Simulation summary

hexagonal MnNiGe (P63/mmc), moments aligned in the same direction | rVV10 | largest on-site spin moment 2.683 μB
cubic NaCe3Se4 (Pm-3m) | r2SCAN+rVV10 | cerium 5d density of states at the Fermi energy per eV per cerium atom 0.57 | cerium 4f density of states at the Fermi energy per eV per cerium atom 0.49 | selenium 4p density of states at the Fermi energy per eV per selenium atom 0.033
tetragonal LaRh2Ga2 (I4/mmm) | r2SCAN | C_abs/V of a small sphere in water (400–700 nm) 20 μm²/μm³ | C_abs/V of a small sphere in water (700–1350 nm) 6.0 μm²/μm³
LaPdPb (P-62m) | r2SCAN | bare intraband plasma frequency ħω_p 2.18 eV | minimum unscreened plasma energy over polarizations 1.81 eV | energy of the lowest plasmon mode 12.39 eV | solar absorptance of an opaque sample 45 % | daylight transmittance of a 10 nm film 24 % | spectral width of the hyperbolic regime 0.00 eV